monoclinic ordered Rb₃AuI₁.₅Br₀.₅ [C2/m] by r2SCAN meta-GGA -> binding energy Eb of the Frohlich hole polaron 138 meV, Fröhlich polaron binding energy Ep (electron) 51 meV